Computed values

Calculations on BiInLi$_{2}$Te$_{4}$ in P2/m with r2SCAN meta-GGA yield a mean In-site bond distance (CN = 6) of 3.023 Å.